crystal; space group; theory; remark; result
Zn5MgO6; No. 146; rigid-ion Morse (force field); -; "cell volume V (hexagonal axes) 421.2 Å³; number of atoms in the cell 36"
Ga2NP; No. 187; PET-OMAD-S+D3(BJ) (machine-learned potential); doubtful: it relaxed to a cell whose proportions differ from the given one's by over 8%; "cell volume V 64.15 Å³; number of atoms in the cell 4"